## MgBeSn2As4 in #82, Al_Be
DD-RSH-CAM results
(1+/0) thermodynamic transition level above the valence band edge: 1.33 eV
donor ionization energy (1+/0): 0.01 eV

## ordered MnSe0.5Te0.5 in #8
MGGAC results
directional harmonic mean hole mass ⟨1/mh*⟩⁻¹: 0.764 m_0
largest single-site spin moment (m_max): 4.454 μB

## LaCuTe2 in #14
r2SCAN+rVV10 results
average Bader charge of La: 1.72 e
average Bader charge of Cu: 0.18 e
average Bader charge of Te: -0.95 e

## CaIn6Sn5 in #71
r2SCAN results
average atomic basin volume of calcium from Bader analysis: 15.6 Å³
average atomic basin volume of indium from Bader analysis: 27.0 Å³
average atomic basin volume of tin from Bader analysis: 28.9 Å³

## cubic La (111)/WSe2 (0001), fit 2
r2SCAN+rVV10 results
shortest interatomic distance across the interface: 3.04 Å
interfacial dipole: -0.726 eV

## AuAsTe in #46
r2SCAN+rVV10 results
V/N: 25.6 Å³ per atom

## ScAs (100)/ZnO (10-10), fit 2
r2SCAN+rVV10 results
remark: this method failed a lab check: work of separation
interfacial work of separation: 1.23 J m⁻²

## Sc2Ag4In3 in #164
r2SCAN results
unscreened plasma energy of the conduction electrons: 3.76 eV
smallest eigenvalue of the unscreened plasma frequency tensor: 3.62 eV
position of the lowest plasmon resonance: 11.22 eV
localized surface plasmon resonance quality factor −ε1/ε2 at 633 nm: 0.11
solar absorptance of an opaque sample: 39 %
luminous transmittance of a 10 nm thick film: 23 %

## K2GeAs2 in #72, (130) face, top layer K, then As and As, from the bulk band edges
HSE06 results
surface electron affinity: 1.29 eV

## SrPtIn in #62, (101) face
r2SCAN results
remark: on (101), next to In, Pt and Sr
r2SCAN dissociative adsorption energy of N2 (adjacent fragments): 2.07 eV

## wurtzite BeTe in P63mc, Mg on Be's site
r2SCAN with HSE06 band edges results
(0/2-) thermodynamic transition level above the valence band edge: 2.79 eV
(0/2-) thermodynamic transition level below the conduction band edge: 0.13 eV

## ZnAl2Se4 in I-42m, +2% biaxial strain in the (110) plane, other dimensions held
PBEsol results
lowest Γ-point phonon frequency excluding acoustic modes (imaginary reported as negative): 85.36 cm-1

## Ta2Nb3Mo2 in #166
r2SCAN results
electron occupation of the 5d subshell per tantalum atom: 3.9
Ta 5d-band center vs. EF (occupied states): -1.89 eV
electron occupation of the 4d subshell per niobium atom: 4.2
Nb 4d-band center vs. EF (occupied states): -1.85 eV
electron occupation of the 4d subshell per molybdenum atom: 5.3
Mo 4d-band center vs. EF (occupied states): -1.92 eV

## LiCdAlTe3 in #8, carriers: holes, per-atom: 0.05
r2SCAN results
r2SCAN superconducting transition temperature at a doping of 0.05 holes per atom: 0.0 K
anisotropic Tc at a doping of 0.05 holes per atom (r2SCAN): 0.0 K
λ (r2SCAN, 0.05 holes/atom): 0.33
ω_log (r2SCAN, 0.05 holes/atom): 5.5 meV

## La5Pd in #65
r2SCAN results
shear modulus G: 14.4 GPa
Young's modulus: 37.0 GPa
Poisson ratio: 0.29
D_calc: 6.63 g/cm3
B: 29.0 GPa
universal anisotropic index: 0.48

## ThRh2Ge2 in I4/mmm, dilute Ga solute
r2SCAN results
remark: it replaces Ge
solution energy E_sol at solute saturation: 0.24 eV
solute misfit volume: 0.6 Å³ per solute atom

## LaZn4 in #63
r2SCAN results
ρ (I ∥ a) at 300 K: 51 micro-ohm cm
electrical resistivity along the b axis at 300 K: 53 micro-ohm cm
electrical resistivity along the c axis at 300 K: 37 micro-ohm cm

## bazirite (BaZrSi3O9), at 300 K
r2SCAN results
cubic anharmonic force as a percentage of the harmonic force at classical thermal displacements: 14
percentage contribution of four-phonon processes to the scattering of heat-carrying phonons: 9
percentage of lattice thermal conductivity from wave-like tunnelling: 15

## Ti2CN in #123, neutral v_Ti, site 1a at 0 0 0, Ti-rich
r2SCAN results
formation energy without structural relaxation: 5.91 eV
net magnetic moment change Δμ: 0.0 μB

## MnPd2 in #62, (010) face
r2SCAN results
workfunction: 4.48 eV

## Mg2PSe in #160
r2SCAN with spin–orbit coupling results
r2SCAN-calculated gap including spin-orbit effects: 0.82 eV

## V2FePt in #123
r2SCAN results
density of states at the Fermi energy including spin-orbit interaction: 0.72 per eV per atom
spin-orbit-corrected cohesive energy E_coh: 4.99 eV atom⁻¹

## Li2PdO2 in #71, O_i
r2SCAN with HSE06 band edges results
remark: further charges may be stable
acceptor ionization energy (0/1-): 2.19 eV
(0/1-) thermodynamic transition level below the conduction band edge: 1.00 eV

## Ba2PtSb2 in #12
r2SCAN+rVV10 results
electron occupation of the 5p subshell per barium atom: 6.0
Ba 5p-band center vs. EF (occupied states): -13.44 eV
electron occupation of the 5d subshell per platinum atom: 9.3
Pt 5d-band center vs. EF (occupied states): -2.81 eV
electron occupation of the 5s subshell per antimony atom: 1.7
Sb 5s-band center vs. EF (occupied states): -8.94 eV

## As2Te2S in #2, mobile electrons
HSE06 with spin–orbit coupling results
maximum S²σ/τ at 300 K for abs(S) ≥ 100 μV/K: 14 ×10¹⁰ W/(m K² s)

## NiIr3Si2 in #11
r2SCAN results
average formation energy E_f for a vacancy set: 0.86 eV

## strontium hexaaluminate (SrAl12O19), neutral v_Al, site 12k at 0.17 0.34 0.11, Al-rich
r2SCAN results
formation energy without structural relaxation: 13.45 eV

## TlCoSbCl6 in #149
HSE06 results
largest sphere-integrated Co moment magnitude: 2.69 μB

## CaMn3Cl8 in #166
r2SCAN+U+rVV10 results
calcium electric field gradient (Vzz): 1.19 ×10²¹ V/m²
Ca quadrupolar asymmetry parameter ηQ: 0.00
Ca NQCC (absolute value): 1.18 MHz
max. NQR freq. (Ca): 0.252 MHz
manganese electric field gradient (Vzz): 1.41 ×10²¹ V/m²
Mn quadrupolar asymmetry parameter ηQ: 0.47

## Y4AlSe2 in P21/m
HSE12 results
D(E) averaged from about 0.4 eV below to about 0.4 eV above EF: 0.500 states/eV per atom

## KEuSiS4 in #4
BEEF-vdW results
net magnetization: 0.86 μB/atom

## YRh6Ga5 in #65
r2SCAN results
N_4d(EF) of Y in states/(eV·Y atom): 0.21
N_4d(EF) of Rh in states/(eV·Rh atom): 0.43
N_4s(EF) of Ga in states/(eV·Ga atom): 0.021
N_4p(EF) of Ga in states/(eV·Ga atom): 0.17